Crystal & Symmetry & Theory & Result \\
\hline
K2ReF6 & Fm-3m, No. 225 & r²SCAN & cell volume V 581.8 Å³; number of atoms in the cell 36 \\
Pr4CuBr5 & C2/m, No. 12 & r2SCAN+rVV10 & conventional cell volume (Z = 2) 628.8 Å³ \\
Fe8CH & Immm & r²SCAN & cell volume V (Z = 2) 205.2 Å³; volume per atom 10.26 Å³ \\
LaEu2PdPt2Pb3 & Amm2 & r²SCAN & unit cell volume (18 atoms) 442.6 Å³ \\
Pd3Cd7 & Im-3m, No. 229 & SevenNet-l3i5 (machine-learned potential) & cell volume V 871.1 Å³; number of atoms in the cell 40; volume per atom 21.78 Å³ \\
SrNp2S5 & P21/c, No. 14 & r²SCAN & conventional cell volume (Z = 4) 731.2 Å³ \\
CuO & P2/m, No. 10 & r2SCAN+U & unit cell volume 42.96 Å³; number of formula units Z 2 \\
ScPdZn & Cmcm, No. 63 & r²SCAN & unit-cell volume 204.7 Å³; number of atoms in the cell 12 \\
NbV5MoMn & Amm2, No. 38 & r²SCAN & volume of the conventional unit cell (16 atoms) 220.1 Å³; volume per atom 13.76 Å³ \\
NaLaSe2 & R-3m, No. 166 & r²SCAN & volume of the unit cell (hexagonal axes) 343.1 Å³; number of atoms in the cell 12 \\
MnS2 & Pa-3 & PBE & conventional cell volume (Z = 4) 168.2 Å³ \\
VTiCN & P2/m, No. 10 & HISS & cell volume V 71.44 Å³; number of formula units Z 2 \\
Sr2BiTaO6 & C2/m, No. 12 & PBEsol & unit-cell volume 293.2 Å³; number of atoms in the cell 20 \\
BaCaBO3F & P-6, No. 174 & r2SCAN+D3(BJ)-ATM & unit cell volume (Z = 1) 103.2 Å³; volume per atom 14.74 Å³ \\
Hf3GeN2 & P63/mmc, No. 194 & r²SCAN & cell volume (12 atoms) 166.9 Å³; volume per atom 13.91 Å³ \\
C8H5KO4 & Pca21 & r2SCAN+rVV10 & volume of the conventional unit cell 784.8 Å³; number of formula units Z 4; volume per atom 10.90 Å³ \\
Au7Zn5 & C2/m, No. 12 & r²SCAN & unit cell volume (Z = 2) 389.3 Å³ \\
Sr2RuH6 & Fm-3m, No. 225 & r²SCAN & volume of the unit cell (Z = 4) 437.4 Å³; volume per atom 12.15 Å³ \\
La2Co7 & R-3m, No. 166 & r²SCAN & conventional cell volume (hexagonal axes, 54 atoms) 833.8 Å³ \\
MgAl2Te4 & C2 & r²SCAN & cell volume 460.4 Å³; number of atoms in the cell 14 \\
Hg2PtI6 & P-1, No. 2 & vdW-DF3-opt2 & cell volume V 306.2 Å³; number of formula units Z 1 \\
Ba6P2NBr3 & C2/m, No. 12 & r2SCAN+rVV10 & unit cell volume 818.6 Å³; number of formula units Z 2 \\
Cs2PtAs2S6 & P-3, No. 147 & r2SCAN+rVV10 & cell volume (11 atoms) 289.2 Å³ \\
Co3Pd4 & I4/mmm & r²SCAN & unit cell volume (Z = 2) 186.5 Å³ \\
Ho2Zn & I4/mmm, No. 139 & vdW-DF3-opt2 & volume of the unit cell 146.1 Å³; number of atoms in the cell 6 \\
AlSF & P3m1, No. 156 & vdW-DF-cx & conventional cell volume (3 atoms) 58.23 Å³ \\
Cu3FeGaRh3O9 & P3m1, No. 156 & r2SCAN+U & volume of the unit cell 194.5 Å³; number of formula units Z 1; volume per atom 11.44 Å³ \\
24R-SiC & R3m & non-SCC DFTB (tight binding) & unit cell volume (hexagonal axes, Z = 24) 505.9 Å³ \\
Ca3Mg2Sb2Te2 & C2/c, No. 15 & r²SCAN & cell volume V (36 atoms) 1124 Å³ \\
Zr2CrZn & P4/mmm & PBEsol & conventional cell volume (4 atoms) 68.49 Å³ \\
Pt7Sn & Fm-3m & r²SCAN & cell volume V 505.6 Å³; number of formula units Z 4 \\
inverse trirutile Cr2WO6 & - & r²SCAN & conventional cell volume (Z = 2) 186.1 Å³ \\